Calculated properties

Formula; Space group; System; Theory; Result
MgZr2Ga2; No. 127; -; r2SCAN, harmonic; "ratio of the lowest phonon gap's upper edge to its lower (1 if there is no gap) by r2SCAN 1.04; zero-point energy by r2SCAN 33.0 meV per atom; vibrational entropy at 298 K by r2SCAN 156.0 J/(mol K)"
Sr2Ag7; No. 63; -; DFT (r2SCAN); "energy above hull 20 meV/atom; cohesive energy 2.83 eV/atom; states at Fermi level 0.35 per eV per atom; unenhanced Sommerfeld coefficient 7.47 mJ/(mol K²); density 7.85 g/cm³"
Ti4Cu2In5; No. 10; -; DFT (r2SCAN); "energy above hull 41 meV/atom; cohesive energy 3.70 eV/atom; states at Fermi level 0.41 per eV per atom; unenhanced Sommerfeld coefficient 10.7 mJ/(mol K²); density 7.35 g/cm³"
Ru2InSn; P4/mmm; -; PBEsol+DMFT; electronic heat capacity coefficient γ 3.944 mJ/(mol K²)
TiSn4O10; No. 113; -; r2SCAN, harmonic; "ratio of the lowest phonon gap's upper edge to its lower (1 if there is no gap) by r2SCAN 1.02; zero-point energy by r2SCAN 71.3 meV per atom; vibrational entropy at 298 K by r2SCAN 264 J/(mol K)"
Ca2Cu2Ga; No. 71; -; PET-MAD, by thermodynamic integration; "melting point by a universal potential 798 K; heat of fusion by a universal potential 48.0 kJ/mol; change of volume on melting by a universal potential 5.7 %"
Ca6Ag16N; No. 229; -; DFT (r2SCAN); "energy above hull 0.0 meV/atom; cohesive energy 3.06 eV/atom; states at Fermi level 0.30 per eV per atom; unenhanced Sommerfeld coefficient 16.3 mJ/(mol K²); density 7.03 g/cm³"
LaNiCuSi; No. 186; -; PBEsol+DMFT; electronic heat capacity coefficient γ 6.720 mJ/(mol K²)
NbVAu8; No. 65; -; PBEsol+DMFT; electronic heat capacity coefficient γ 22.93 mJ/(mol K²)
TiW2CN2; No. 8; -; PBEsol+DMFT; electronic heat capacity coefficient γ 1.098 mJ/(mol K²)
Nd2Rh3Ge5; No. 72; -; DFT (r2SCAN); "energy above hull 0.0 meV/atom; states at Fermi level 0.42 per eV per atom; unenhanced Sommerfeld coefficient 10.0 mJ/(mol K²); density 8.69 g/cm³; net moment without 4f moments 0.00 μB per formula unit"
Sc2ZnN; Cmcm; temperature: 300; self-consistent phonons (a learned potential corrected by r2SCAN, on DFT's structure as the potential relaxed it when warm); "vibrational entropy at 300 K by SCPH in a potential corrected to r2SCAN 96.8 J/(mol K); temperature from which it is stable by SCPH in a potential corrected to r2SCAN 0.0 K; anharmonicity σ, without zero-point motion, at 300 K by SCPH in a potential corrected to r2SCAN 0.17"
Pr2O2Se (praseodymium oxyselenide); No. 164; -; DFT (r2SCAN); "isochoric heat capacity (50 K) 27.0 J/(mol K); isochoric heat capacity (100 K) 62.0 J/(mol K); isochoric heat capacity (200 K) 96.5 J/(mol K); isochoric heat capacity (298 K) 110.0 J/(mol K); isochoric heat capacity (600 K) 120.5 J/(mol K); isochoric heat capacity (1000 K) 123.0 J/(mol K)"
SrIn8; No. 139; -; DFT (r2SCAN); "energy above hull 54 meV/atom; cohesive energy 2.51 eV/atom; states at Fermi level 0.45 per eV per atom; unenhanced Sommerfeld coefficient 9.63 mJ/(mol K²); density 6.77 g/cm³"
BaZrPt; P4/nmm; -; DFT (r2SCAN); "energy above hull 53 meV/atom; cohesive energy 5.22 eV/atom; states at Fermi level 0.92 per eV per atom; unenhanced Sommerfeld coefficient 6.48 mJ/(mol K²); density 8.13 g/cm³; formation energy with spin-orbit coupling -0.750 eV/atom"
LaPdGa2; No. 63; -; PBEsol+DMFT; electronic heat capacity coefficient γ 6.036 mJ/(mol K²)
Ag2Cr2SbS6; C2/m; -; DFT (r2SCAN); "vibrational entropy (50 K) 51 J/(mol K); vibrational entropy (100 K) 120 J/(mol K); vibrational entropy (200 K) 246 J/(mol K); vibrational entropy (298 K) 341 J/(mol K); vibrational entropy (600 K) 521 J/(mol K); vibrational entropy (1000 K) 660 J/(mol K)"
Ba3ScIn4; No. 123; -; DFT (r2SCAN); "energy above hull 84 meV/atom; cohesive energy 2.96 eV/atom; states at Fermi level 0.68 per eV per atom; unenhanced Sommerfeld coefficient 12.88 mJ/(mol K²); density 5.69 g/cm³"
Mn4GaGeC2; No. 187; -; DFT (r2SCAN); "energy above hull 54 meV/atom; cohesive energy 4.46 eV/atom; states at Fermi level 0.27 per eV per atom; unenhanced Sommerfeld coefficient 5.04 mJ/(mol K²); density 7.09 g/cm³"
ScCrFe; No. 12; -; DFT (r2SCAN); "energy above hull 126 meV/atom; cohesive energy 4.02 eV/atom; states at Fermi level 0.66 per eV per atom; unenhanced Sommerfeld coefficient 4.71 mJ/(mol K²); density 5.35 g/cm³"
NbNi14Si; P4/mmm; -; DFT (r2SCAN); "energy above hull 57 meV/atom; cohesive energy 4.89 eV/atom; states at Fermi level 1.10 per eV per atom; unenhanced Sommerfeld coefficient 41.4 mJ/(mol K²); density 8.97 g/cm³"
Ti2RhAu; No. 139; -; DFT (r2SCAN); "energy above hull 69 meV/atom; cohesive energy 5.14 eV/atom; states at Fermi level 0.73 per eV per atom; unenhanced Sommerfeld coefficient 6.88 mJ/(mol K²); density 10.54 g/cm³; formation energy with spin-orbit coupling -0.603 eV/atom"
CoNiPd2As2; No. 72; -; DFT (r2SCAN); "energy above hull 20 meV/atom; cohesive energy 4.18 eV/atom; states at Fermi level 0.41 per eV per atom; unenhanced Sommerfeld coefficient 5.76 mJ/(mol K²); density 9.57 g/cm³"
LaPdAuSn; No. 187; -; DFT (r2SCAN); "energy above hull 57 meV/atom; cohesive energy 4.49 eV/atom; states at Fermi level 0.51 per eV per atom; unenhanced Sommerfeld coefficient 4.80 mJ/(mol K²); density 10.06 g/cm³; formation energy with spin-orbit coupling -0.816 eV/atom"